formula & space group & theory & elastic constant (C15) [GPa] \\
\hline
rhombohedral CaNi2(AsO4)2 & R-3 & r²SCAN+U & 6.7 \\